DFT results

Q: What does DFT (r2SCAN) give for In4Au3K (P4/mmm)?
A: The nearest neighbours (Au–Au) is 2.77 Å, the nearest neighbours (Au–In) is 2.80 Å and the nearest neighbours (K–Au) is 3.60 Å.